First-principles data

Q: What does HSE06 give for BaIrAs2 in R-3m, #166?
A: The volume of the unit cell (hexagonal axes) is 268.3 Å³ and the number of formula units Z is 3.

Q: What does PET-OMat-S (machine-learned potential) give for rhombohedral NaN3?
A: The volume of the conventional unit cell (hexagonal axes, Z = 3) is 182.5 Å³.

Q: What does r2SCAN give for ordered RbTa0.5Nb0.5O3 in Ima2, #46?
A: The volume of the unit cell (40 atoms) is 614.4 Å³.

Task: estimate the MACE-MPA-0+D3(BJ) (machine-learned potential) result for TaS2H in R3m, #160.
Answer: unit cell volume (hexagonal axes, 12 atoms) 178.2 Å³

Q: What does PET-OMAD-S+D3(BJ) (machine-learned potential) give for AuBr in P42/ncm?
A: The volume of the unit cell (Z = 4) is 196.4 Å³.

Q: What does r2SCAN+D3(BJ) give for Bi4TeSe5 in R3m, #160?
A: The volume of the conventional unit cell (hexagonal axes) is 898.0 Å³, the number of formula units Z is 3 and the volume per atom is 29.93 Å³.

Q: What does PBEsol give for AlPO4 in Pnma, #62?
A: The unit cell volume is 238.2 Å³, the number of atoms in the cell is 24 and the volume per atom is 9.926 Å³.

Task: estimate the r2SCAN+U result for Fe3OF7 in Cc.
Answer: volume of the unit cell (Z = 4) 598.8 Å³

Task: estimate the PBEsol result for In4NP2Bi in Pmm2, #25.
Answer: cell volume V 200.9 Å³ and number of atoms in the cell 8

Task: estimate the HSE06 result for ZrNb2Cd in P4_2/mmc, #131.
Answer: conventional cell volume (8 atoms) 155.3 Å³

Task: estimate the r2SCAN+U result for BaTmCuFeO5 in P4mm, #99.
Answer: conventional cell volume (9 atoms) 114.3 Å³ and volume per atom 12.70 Å³

Task: estimate the EAM (force field) result for CuAl3 in Pm-3m.
Answer: unit cell volume (4 atoms) 62.25 Å³ and volume per atom 15.56 Å³

Q: What does PBEsol give for hexagonal Na3Sb in P63/mmc?
A: The unit cell volume is 230.3 Å³ and the number of atoms in the cell is 8.

Task: estimate the r2SCAN+D3(BJ) result for Nb2Se in P4/nmm, #129.
Answer: volume of the unit cell 112.4 Å³ and number of formula units Z 2

Q: What does PET-OMat-S (machine-learned potential) give for VZnHgGa in Pmmm, #47?
A: The cell volume V is 65.00 Å³ and the number of formula units Z is 1.

Q: What does r2SCAN+rVV10 give for Pb4Ta2TeSe3 in R3m, #160?
A: The cell volume (hexagonal axes) is 784.8 Å³ and the number of formula units Z is 3.